First-principles data

| formula | space group | functional | remark | result |
|---|---|---|---|---|
| Cd6S2Se3Te | P3m1 | PET-OMat-S (machine-learned potential) | - | conventional cell volume 355.4 Å³; number of atoms in the cell 12 |
| zirconium copper silicide (Zr4CuSi) | P4/mcc | DFT-r2SCAN | - | conventional cell volume 231.5 Å³; number of formula units Z 2; volume per atom 19.29 Å³ |
| Ba2Ca(BO3)2 | C2/m | DFT-r2SCAN | - | conventional cell volume (Z = 2) 304.5 Å³ |
| lead titanium selenide (PbTiSe3) | P4mm | DFT (LDA) | doubtful: it relaxed to a cell whose proportions differ from the given one's by over 8% | conventional cell volume (Z = 1) 125.4 Å³ |
| indium gallium telluride (In3GaTe4) | I-42m | DFT-PBEsol | - | conventional cell volume 473.2 Å³; number of formula units Z 2; volume per atom 29.57 Å³ |
| InGeSbO6 | P312 | DFT-HSE06 | - | conventional cell volume (9 atoms) 101.6 Å³ |
| HfZrSi2O8 | I-4m2 | DFT-PBE | - | conventional cell volume 267.0 Å³; number of formula units Z 2; volume per atom 11.12 Å³ |
| SnSiC2 | R3m | SevenNet-0 (machine-learned potential) | - | conventional cell volume (hexagonal axes) 162.2 Å³; number of formula units Z 3; volume per atom 13.52 Å³ |
| intermetallic ScZr3Mn2Al6 | P3m1 | DFT-r2SCAN | - | conventional cell volume 210.6 Å³; number of formula units Z 1; volume per atom 17.55 Å³ |
| titanium ruthenium nickel germanide (Ti2RuNiGe2) | Pmn21 | DFT-r2SCAN | - | conventional cell volume 174.2 Å³; number of atoms in the cell 12 |
| rubidium sodium scandium fluoride (RbNa2ScF6) | R3 | DFT-r2SCAN | - | conventional cell volume (hexagonal axes) 447.6 Å³; number of atoms in the cell 30 |
| lanthanum gold oxide (LaAuO2) | P63/mmc | DFT-r2SCAN | - | conventional cell volume 155.1 Å³; number of formula units Z 2; volume per atom 19.39 Å³ |
| intermetallic Hf2Rh2Zn | Immm | SOGGA | - | conventional cell volume 167.9 Å³; number of formula units Z 2 |
| lanthanum rhodium oxide (La3RhO7) | Cmcm | DFT-r2SCAN | - | conventional cell volume 631.8 Å³; number of formula units Z 4; volume per atom 14.36 Å³ |
| ordered LiIn0.5Ga0.5S2 | P21 | DFT-r2SCAN | - | conventional cell volume 342.9 Å³; number of atoms in the cell 16 |
| potassium lanthanum oxide (KLaO2) | P63/mmc | DFT-PBEsol | - | conventional cell volume (8 atoms) 146.2 Å³ |
| scandium magnesium nitride (Sc2Mg2N) | P-3m1 | DFT-r2SCAN | - | conventional cell volume 93.70 Å³; number of formula units Z 1 |
| intermetallic NbZnGaAl | I-4m2 | DFT-r2SCAN | - | conventional cell volume 125.3 Å³; number of atoms in the cell 8 |
| tantalum nickel phosphide (TaNi2P2) | P-3m1 | DFT-r2SCAN | - | conventional cell volume (Z = 1) 66.95 Å³ |
| barium gallium telluride (BaGa2Te4) | Cccm | r2SCAN+rVV10 | - | conventional cell volume 977.8 Å³; number of formula units Z 4 |
| Zn2Fe7O12 | Cm | r2SCAN+U | - | conventional cell volume 903.8 Å³; number of formula units Z 4; volume per atom 10.76 Å³ |
| strontium antimonide (Sr2Sb) | I4/mmm | DFT (LDA) | - | conventional cell volume (12 atoms) 412.5 Å³ |
| Ba3Al8 | I4/mmm | DFT-PBE | - | conventional cell volume (Z = 2) 587.2 Å³ |
| delafossite PtCoO2 | - | AM05 | - | conventional cell volume (hexagonal axes, Z = 3) 121.2 Å³ |
| Hf2ZnN | C2/m | HSE12s | - | conventional cell volume 125.1 Å³; number of atoms in the cell 8 |
| Gd4N2Se3 | C2/m | DFT-PBE | - | conventional cell volume 428.2 Å³; number of atoms in the cell 18 |
| barium titanium tin oxide (Ba2TiSnO6) | Pmm2 | rigid-ion Morse (force field) | doubtful | conventional cell volume 134.4 Å³; number of formula units Z 1 |
| Te2S | C2 | r2SCAN+rVV10 | - | conventional cell volume (Z = 2) 179.8 Å³ |
| baddeleyite TiO2 | - | DFT-r2SCAN | - | conventional cell volume (12 atoms) 116.4 Å³ |
| scandium niobium oxide (ScNbO3) | R32 | DFT-r2SCAN | - | conventional cell volume (hexagonal axes, Z = 6) 353.7 Å³ |
| intermetallic ZrTi4Zn2 | I4/mmm | DFT-r2SCAN | - | conventional cell volume (Z = 2) 240.4 Å³ |
| intermetallic LaMn2Al3 | P6/mmm | DFT-r2SCAN | - | conventional cell volume 114.0 Å³; number of atoms in the cell 6; volume per atom 19.00 Å³ |